First-principles data

Task: estimate the LC-ωPBE result for Cu2SiSe3 (space group Cc).
Answer: calculated bandgap 6.0 eV

Q: What does DFT (r2SCAN) give for HfTiZn (space group P4/nmm)?
A: The CIE 1976 lightness is 78, the a* (CIELAB colour) is 0.00, the b* is 1 and the C* value in CIELAB color space is 1.

Task: estimate the r2SCAN+rVV10 with dielectric-dependent hybrid r2SCAN band edges result for tetragonal InGaSb2(100) [zincblende (110)] on cubic CdTe(110) (remark: not checked against measurements).
Answer: valence band discontinuity ΔEv (positive if higher in InGaSb2) 0.94 eV and conduction band discontinuity ΔEc (positive if higher in InGaSb2) -0.62 eV

Q: What does r2SCAN+rVV10 give for trigonal RbCaAcCl6 (space group P-31c, No. 163)?
A: The electric field gradient Vzz at Rb is 1.15 ×10²¹ V/m², the Rb quadrupolar asymmetry parameter ηQ is 0.00, the absolute value of the nuclear quadrupole coupling constant of rubidium is 3.72 MHz, the highest Rb NQR frequency is 1.86 MHz, the electric field gradient Vzz at Ca is 0.21 ×10²¹ V/m² and the Ca quadrupolar asymmetry parameter ηQ is 0.00.

Task: estimate the r2SCAN+rVV10 result for tetragonal NH4AgMoS4 (space group I-4, No. 82).
Answer: number of 1s electrons per hydrogen atom in filled states 0.4, centre of gravity of the occupied H 1s states with respect to the top of the valence band -9.21 eV, number of 3p electrons per sulfur atom in filled states 4.5 and centre of gravity of the occupied S 3p states with respect to the top of the valence band -2.35 eV

Task: estimate the hybrid DFT (HSE06) result for WF5 (space group C2/c).
Answer: optical dielectric constant 2.46, real part of the refractive index 1.57, birefringence 0.084, below-gap reflectance 0.049 and αel 6.15 Å³ per formula unit

Task: estimate the hybrid DFT (HSE06) result for U3F12·H2O (space group Cm).
Answer: calculated bandgap 3.2 eV
Experimentally, it has a band gap of 3.8 eV.

Task: estimate the DFT (r2SCAN) result for inverse spinel CuGa2O4 (space group Imma, No. 74).
Answer: electric field gradient Vzz at Cu -17.5 ×10²¹ V/m², Cu quadrupolar asymmetry parameter ηQ 0.04, absolute value of the nuclear quadrupole coupling constant of copper 92.9 MHz and highest Cu NQR frequency 46.4 MHz

Task: estimate the DFT (r2SCAN) result for cubic HfRh3B (space group Pm-3m, No. 221).
Answer: K0 244 GPa

Q: What does DFT (r2SCAN) give for orthorhombic ScZr7 (space group Immm, No. 71)?
A: The elastic modulus c44 is 43.4 GPa, the elastic modulus c55 is 35.5 GPa and the elastic modulus c66 is 43.3 GPa.

Task: estimate the r2SCAN+D3(BJ) result for a 2D sheet of triclinic BiTe2Br4 (space group P-1, No. 2) (2L).
Answer: cleaving energy 0.3 J m-2

Q: What does r2SCAN+rVV10 with HSE06 band edges give for tetragonal WSi2(110)/trigonal Pr2O3(0001) (remark: this method failed a lab check: a barrier's change between two metals on one substrate; 4f levels left out)?
A: The n-type Schottky barrier height is 1.26 eV and the p-type Schottky barrier height is 3.93 eV.